hybrid DFT (HSE06) predicts that Hf<sub>3</sub>TiNb<sub>2</sub>CoSb<sub>2</sub> (Amm2, orthorhombic) has a conventional cell volume of 341.1 Å³ and a number of atoms in the cell of 18.
r2SCAN+rVV10 gives PbP2O7 (R-3) a conventional cell volume (hexagonal axes, 30 atoms) of 422.4 Å³.
DFT (LDA) predicts that Mg<sub>4</sub>SSe<sub>3</sub> (P-6m2, hexagonal) has a conventional cell volume of 187.0 Å³, a number of formula units Z of 1 and a volume per atom of 23.37 Å³.
MACE-MPA-0 (machine-learned potential) gives AlInN<sub>2</sub> (Cm, monoclinic) a conventional cell volume of 209.0 Å³ and a number of formula units Z of 4.
MACE-MPA-0 (machine-learned potential) predicts that VMoW<sub>2</sub>O<sub>10</sub> (Cm, monoclinic) has a conventional cell volume of 389.5 Å³ and a number of atoms in the cell of 28.
DFT (PBEsol) gives Li2CaBr4 (C2/m) a conventional cell volume of 388.8 Å³ and a number of atoms in the cell of 14.
DFT (LDA) gives Al<sub>2</sub>PSb (I-42d, tetragonal) a conventional cell volume of 384.5 Å³ and a number of formula units Z of 4.
SevenNet-l3i5 (machine-learned potential) predicts that RbK2Yb3S6 (C2/m) has a conventional cell volume of 669.3 Å³, a number of atoms in the cell of 24 and a volume per atom of 27.89 Å³.
SevenNet-l3i5 (machine-learned potential) gives calcite-type ScBO3 (R-3c) a conventional cell volume (hexagonal axes) of 308.4 Å³, a number of formula units Z of 6 and a volume per atom of 10.28 Å³.
SevenNet-0 (machine-learned potential) gives zinc-blende ZnSe (F-43m) a conventional cell volume (Z = 4) of 189.2 Å³.
DFT (PBEsol) predicts that Rh<sub>4</sub>CuAl<sub>3</sub> (Pmmm, orthorhombic) has a conventional cell volume of 104.7 Å³, a number of atoms in the cell of 8 and a volume per atom of 13.09 Å³.
r2SCAN+U predicts that CrMoO3 (P-3) has a conventional cell volume (Z = 6) of 324.0 Å³.
PET-MAD-S 1.6 (machine-learned potential) predicts that FrAgSnCl<sub>2</sub>F<sub>4</sub> (C2, monoclinic) has a conventional cell volume of 455.6 Å³ and a number of atoms in the cell of 18.
DFT (PBEsol) gives LiSb3O8 (P21/c) a conventional cell volume of 274.7 Å³ and a number of formula units Z of 2.
DFT (PBEsol) predicts that Mg<sub>4</sub>ZnSSe<sub>4</sub> (P1, triclinic) has a conventional cell volume of 246.2 Å³ and a number of formula units Z of 1.
r2SCAN+U predicts that KNi(CO3)2 (R-3) has a conventional cell volume (hexagonal axes) of 365.7 Å³ and a number of atoms in the cell of 30.
SevenNet-l3i5 (machine-learned potential) gives Ba<sub>2</sub>TiZrO<sub>6</sub> (P4/mmm, tetragonal) a conventional cell volume of 142.5 Å³ and a number of formula units Z of 1.
DFT (PBEsol) predicts that AlTaO<sub>4</sub> (aluminium tantalate) (P-4m2, tetragonal) has a conventional cell volume (Z = 1) of 58.27 Å³.
PBE+D3(BJ) gives ordered Hf<sub>0.75</sub>Ti<sub>0.25</sub>S<sub>2</sub> (P2/m, monoclinic) a conventional cell volume of 249.5 Å³ and a number of atoms in the cell of 12.
DFT (PBEsol) predicts that NdPO4 (P21/c) has a conventional cell volume of 291.4 Å³, a number of atoms in the cell of 24 and a volume per atom of 12.14 Å³.
DFT (r2SCAN) predicts that Rb<sub>2</sub>LiAlF<sub>6</sub> (Fm-3m, cubic) has a conventional cell volume (Z = 4) of 526.0 Å³.
DFT (r2SCAN) predicts that TaNb<sub>3</sub>W<sub>5</sub> (Imm2, orthorhombic) has a conventional cell volume of 300.4 Å³ and a number of atoms in the cell of 18.
r2SCAN+rVV10 predicts that Cs<sub>2</sub>NaInBi<sub>2</sub> (Ibam, orthorhombic) has a conventional cell volume (24 atoms) of 973.0 Å³ and a volume per atom of 40.54 Å³.
optB88-vdW gives InGaAlSb<sub>3</sub> (P3m1, trigonal) a conventional cell volume (Z = 1) of 195.7 Å³.